trigonal U3O8 (space group P-31m, No. 162) | MACE-MPA-0 (machine-learned potential) | E − E(Cmmm) 279.3 meV atom⁻¹